- orthorhombic Mg2GaGe (Amm2, #38): DFT (r2SCAN) formation energy -0.2 eV atom⁻¹
- triclinic C12H14ClN3 (P-1, #2): r²SCAN+rVV10 formation energy 0.0 eV atom⁻¹
- monoclinic La2AuSi (P21/m, #11): DFT (r2SCAN) formation energy -0.8 eV atom⁻¹
- Ag2CdGeTe2Se2 (C2): MS0 formation energy -0.2 eV atom⁻¹